Simulation summary

compound	symmetry	theory	result
monoclinic ordered Zn₀.₂₅Cd₀.₇₅SiAs₂	No. 5	PET-OMat-S (machine-learned potential)	ΔEf -0.12 eV/atom
monoclinic InTaTe₄	No. 13	AM05	D(E) averaged from about 0.4 eV below to about 0.4 eV above EF 0.492 states/eV per atom